* Sn3PbTe4 (Pm-3m): GW (G₀W₀@HSE06) VBM quasiparticle weight Z 0.77, quasiparticle renormalization factor Z at the CBM 0.77
* Ag2GeTeO6 (R3): GW (G₀W₀@r²SCAN) VBM quasiparticle weight Z 0.76, quasiparticle renormalization factor Z at the CBM 0.82